{"compound": "GaPdRhZr", "space_group": "F4̄3m", "method": "r2SCAN meta-GGA", "wavelength (dip in reflectance) [nm]": 740, "reflectance (dip in reflectance) [%]": 38}
{"compound": "Au₂Ga₂LaMg", "space_group": "P3̄m1", "method": "r2SCAN meta-GGA", "wavelength (dip in reflectance) [nm]": 390, "reflectance (dip in reflectance) [%]": 46}
{"compound": "L21 Co₂GaMn", "method": "r2SCAN meta-GGA", "wavelength (dip in reflectance) [nm]": 740, "reflectance (dip in reflectance) [%]": 44}
{"compound": "PSc₄Te₃", "space_group": "Cmmm", "method": "r2SCAN meta-GGA", "wavelength (dip in reflectance) [nm]": 460, "reflectance (dip in reflectance) [%]": 26}
{"compound": "Nd3Tl", "space_group": "Pm-3m", "method": "r2SCAN meta-GGA", "wavelength (dip in reflectance) [nm]": 400, "reflectance (dip in reflectance) [%]": 39}
{"compound": "Ir₂RhY₃Zn₃", "space_group": "P6̄2m", "method": "r2SCAN meta-GGA", "wavelength (dip in reflectance) [nm]": 390, "reflectance (dip in reflectance) [%]": 54}
{"compound": "LaOSb", "space_group": "I4/mmm", "method": "r2SCAN meta-GGA", "wavelength (dip in reflectance) [nm]": 470, "reflectance (dip in reflectance) [%]": 38}
{"compound": "BaSn₂", "space_group": "I4₁/amd", "method": "r2SCAN meta-GGA", "wavelength (dip in reflectance) [nm]": 590, "reflectance (dip in reflectance) [%]": 34}